With r2SCAN, we obtain for tetragonal SrPt2Cd4 (space group #136) a volume of the conventional unit cell (Z = 2) of 307.0 Å³ and a volume per atom of 21.93 Å³.
Calculations on orthorhombic LiW2BO8 (space group #34) with r2SCAN yield a volume of the conventional unit cell of 286.8 Å³, a number of atoms in the cell of 24 and a volume per atom of 11.95 Å³.
Calculations on tetragonal palladium sulfide with PBE yield a volume of the conventional unit cell (16 atoms) of 283.6 Å³.
Calculations on YTe3 (space group Cmcm) with vdW-DF2 yield a volume of the conventional unit cell (16 atoms) of 545.4 Å³.
Calculations on orthorhombic ZrAgInAl (space group #47) with LDA yield a volume of the conventional unit cell (4 atoms) of 73.17 Å³.
Calculations on TiSi2 (space group Fm-3m) with PBE yield a volume of the conventional unit cell (12 atoms) of 214.1 Å³.
Calculations on tetragonal CsPbBr3 (cesium lead bromide) (space group #140) with SCAN+rVV10 yield a volume of the conventional unit cell (20 atoms) of 789.9 Å³ and a volume per atom of 39.50 Å³.
Calculations on monoclinic NiAlF6 (space group #14) with r²SCAN+U yield a volume of the conventional unit cell of 170.2 Å³ and a number of formula units Z of 2.